Computed values

We ran DFT-r2SCAN on D022 HfGa3 and found that its magnetic moment is 0.00 μB/formula unit.
When tetragonal Ti2AuZn (space group P4/mmm) is calculated with DFT-r2SCAN, the net moment per formula unit is 0.00 μB.
When 1T-GeS2 (space group P-3m1) is calculated with r2SCAN+rVV10, the total spin moment is 0.00 μB per formula unit.
We ran DFT-r2SCAN on LiMgPS4 (space group I-4) and found that its total magnetic moment per formula unit is 0.00 μB.
We ran DFT-r2SCAN on hexagonal BaAg3P (space group P6_3/mmc) and found that its total magnetic moment is 0.00 μB/formula unit.
When rhombohedral HfTiMoC3 (space group R-3m) is calculated with DFT-PBEsol, the total spin moment per formula unit is 0.00 μB.
When orthorhombic ZrCoGa2Al3 (space group Cmmm) is calculated with DFT-r2SCAN, the total magnetic moment is 0.00 μB per formula unit.
When CdI (space group P-3m1) is calculated with r2SCAN+rVV10, the net moment per formula unit is 0.00 μB.